Computed values

BaPbScNbO6 (R3, No. 146) was studied in PBEsol (remark: doubtful), where its harmonic mean of the directional hole effective masses equals 1.154 m_e.
Within r2SCAN+rVV10, BaPd4Bi12 (Im-3) is found to have an electric field gradient Vzz at Ba of 0.00 ×10²¹ V/m², an electric field gradient Vzz at Pd of 0.36 ×10²¹ V/m², a (Vxx − Vyy)/Vzz at the Pd site of 0.00, a modulus of the palladium nuclear quadrupole coupling e²Qq/h of 5.69 MHz, a Pd NQR frequency ν_NQR (highest line) of 1.71 MHz and an electric field gradient Vzz at Bi of 12.2 ×10²¹ V/m².
Sc4NiB6 (Cmmm, No. 65) was studied in r²SCAN, where its density ρ equals 4.13 g/cm³, its decomposition energy (negative if stable) equals 50 meV per atom, its cohesive energy of the solid equals 6.04 eV atom⁻¹ and its Fermi-level density of states equals 0.36 per eV per atom.
Within r²SCAN, Hf5Co4 (C2/m, No. 12) is found to have a Hf 5d electron count per atom (filled states) of 3.1, a DOS-weighted average of E − EF over occupied Hf 5d states of -2.30 eV, a Co 3d electron count per atom (filled states) of 7.9 and a DOS-weighted average of E − EF over occupied Co 3d states of -1.99 eV.
Within BEEF-vdW, ScV2O6 (C2/m) is found to have a max. atomic spin moment ms of 0.506 Bohr magnetons.
Within r²SCAN, Ti5Nb3 (Pmm2, No. 25) is found to have a V/N of 18 Å³/atom.
C5H10N2O7P2 (P-1) was studied in r2SCAN+rVV10, where its energy offset between the first and second valence bands equals 0.07 eV.
V3NiAu (I4mm, No. 107) was studied in r²SCAN, where its formation energy from the elements equals -0.1 eV atom⁻¹.